Calculated properties

With r2SCAN+U, we obtain for Pu$_3$Br$_3$F$_5$ (P$\bar{6}$2m) a nearest-neighbour bond length d(Pu–F) of 2.38 Å and a nearest-neighbour bond length d(Pu–Br) of 2.91 Å.
Calculations on CsBa$_2$PuO$_5$ (Immm) with DFT-HSE06 yield a calculated E$_g$^dir of 2.84 eV.